Mg2SnSiN4 [Pc] was studied in DFT (PBEsol), where its conventional cell volume (16 atoms) equals 195.7 Å³. Ag2GeS3 [Cmc21] was studied in DFT (PBEsol), where its unit cell volume equals 517.9 Å³, its number of formula units Z equals 4 and its volume per atom equals 21.58 Å³.